Calculated properties

1. Cu2SiSe3 [Cc, #9]: r2SCAN meta-GGA thermal expansion contribution to the band gap temperature coefficient at 300 K -0.12 meV/K, zero-point lattice expansion (ZPLE) contribution to the band gap ZPR -25 meV, band gap shift at 300 K due to zero-point and thermal lattice expansion -47 meV
2. Na3GaS3 [P21/c, #14]: r2SCAN meta-GGA constant-volume temperature coefficient of the bandgap at 300 K -1.22 meV/K, constant-volume zero-point band-gap renormalisation -296 meV, fixed-lattice el-ph ΔE_g(300 K) including ZPR -540 meV
3. Sr(SCN)2 [C2/c]: r2SCAN meta-GGA constant-volume temperature coefficient of the bandgap at 300 K -1.60 meV/K, constant-volume zero-point band-gap renormalisation -416 meV, fixed-lattice el-ph ΔE_g(300 K) including ZPR -756 meV
4. lithium niobite (LiNbO2): r2SCAN meta-GGA constant-volume temperature coefficient of the bandgap at 300 K -0.47 meV/K, constant-volume zero-point band-gap renormalisation -259 meV, fixed-lattice el-ph ΔE_g(300 K) including ZPR -333 meV
5. Ga2Te5 [I4/m, #87]: r2SCAN meta-GGA thermal expansion contribution to the band gap temperature coefficient at 300 K 0.11 meV/K, zero-point lattice expansion (ZPLE) contribution to the band gap ZPR 8 meV, band gap shift at 300 K due to zero-point and thermal lattice expansion 35 meV
6. YInO3 [P63cm, #185]: r2SCAN meta-GGA constant-volume temperature coefficient of the bandgap at 300 K -0.59 meV/K, constant-volume zero-point band-gap renormalisation -383 meV, fixed-lattice el-ph ΔE_g(300 K) including ZPR -473 meV
7. C-type Lu2Si2O7: r2SCAN meta-GGA constant-volume temperature coefficient of the bandgap at 300 K -1.00 meV/K, constant-volume zero-point band-gap renormalisation -623 meV, fixed-lattice el-ph ΔE_g(300 K) including ZPR -788 meV